Computed values

Q: What does strained cells' levels (r2SCAN, without spin-orbit coupling) give for Cu2ZnSiSe2S2 (Pc) (temperature: 600, bands: hse06, carriers: holes, doping: 19)?
A: The hole deformation potential is 1.5 eV.